Calculated properties

When tetragonal LaAgOSe [P4/nmm] is calculated with LDA, the unit-cell volume is 148.1 Å³ and the number of formula units Z is 2.
We ran optB86b-vdW on rhombohedral LaAlO₃ [R3̄c] and found that its unit-cell volume (hexagonal axes, Z = 6) is 328.5 Å³.
We ran OFR2 on trigonal AuPd₄In [P3m1] and found that its unit-cell volume (6 atoms) is 96.47 Å³.
We ran r2SCAN on orthorhombic LaNb₂B₆ [Immm] and found that its unit-cell volume is 205.2 Å³, its number of formula units Z is 2 and its volume per atom is 11.40 Å³.